First-principles data

According to r²SCAN, AcON (C2/m) has a me* at 3° from the (100) plane normal of 0.47 m_0, an electron mass parallel to the b-axis of 1.8 m_0 and a me* at 3° from c of 4.2 m_0.